Sr2AcPaN4 (strontium actinium protactinium nitride) (P2/m) by r2SCAN shifted to the HSE06 gap => theoretical onset above band gap 0.45 eV, onset of direct absorption at 10 per μm 2.63 eV, direct absorption at 589 nm 2.4 per μm, efficiency of an ideal solar cell 0.5 μm thick by direct absorption 19.9 %
GeVO4 (Cmmm), at 300 K by r2SCAN+U => lattice thermal conductivity 29 W/(m K), isotopically pure lattice thermal conductivity 29 W/(m K), lattice thermal conductivity in 100 nm grains 17 W/(m K), lattice thermal diffusivity 9.3 mm²/s, isochoric heat capacity 3.05 MJ/(m³ K), heat capacity weighted anharmonic linewidth percent of frequency 1.3
NaY2OsO6 (sodium yttrium osmium oxide) (P2_1/c) by r²SCAN => nearest neighbours (Os–O) 1.95 Å, nearest neighbours (Na–O) 2.22 Å, nearest neighbours (Y–O) 2.23 Å
ScTe2 (scandium telluride) (Immm) by r2SCAN+rVV10 => magnetic moment 0.00 μB per atom
Zr6CoAs2 (zirconium cobalt arsenide) (P-62m) by r²SCAN => electron phonon coupling lambda 0.52, three lowest branches share of lambda 30 %, superconducting temperature 1.5 K, superconducting temperature anisotropic 1.6 K, superconducting temperature by McMillan's formula 1.7 K, superconducting temperature by Allen and Dynes formula 1.7 K
zinc-blende MnTe (110) by r²SCAN => surface energy 0.40 J/m²
BeTe (beryllium telluride) (R-3m), at 600 K by r2SCAN+rVV10 => median free path (heat carriers) 30 nm, median speed (heat carriers) 2.4 km/s, median lifetime (heat carriers) 12 ps
LaCuGa2Si (lanthanum copper gallium silicide) (Imm2) by r²SCAN => unscreened plasma energy of free electrons 3.72 eV, least unscreened plasma energy over polarisations 2.88 eV, lowest plasmon 14.11 eV, sunlight absorbed by an opaque piece 40 %, daylight through a 10 nm film 18 %, width of hyperbolic range 0.00 eV
CuInS2 (110) [I-42d] with a BaSe (100) [Fm-3m] overlayer by r2SCAN+rVV10 with HSE06 band edges => valence offset (film less substrate) -0.413 eV, conduction offset (film less substrate) 1.07 eV
Fe2SnS4 (iron tin sulfide) (Pnma) by r²SCAN => free path beyond which half of the heat is carried at 300 K by the Boltzmann equation in r2SCAN 9.7 nm, share of the heat-carrying phonons' scattering that is by four-phonon collisions at 300 K by the Boltzmann equation in r2SCAN 17.9 %, share of the lattice thermal conductivity in r2SCAN at 300 K that is left in grains of 50 nm 82.7 %
Sr-In compound SrIn4 (I4/mmm), (101) surface plane, terminated by half a layer of Sr over In by r²SCAN => surface energy 0.55 J/m²
FrMgNiF6 (Imma) by r2SCAN+U => magnetic moment 0.00 μB per atom